compound  space group  case  method  result
CuNaKP2O7  P21/c, monoclinic  -  r²SCAN+U  2p orbital population per O atom (occupied states) 5.1; occupied O 2p band center relative to the valence band maximum -2.79 eV
ZB GaAs  -  copper-sulfur pair (CuGa–SAs)  r2SCAN meta-GGA  transition level ε(0/-) measured from the VBM 0.18 eV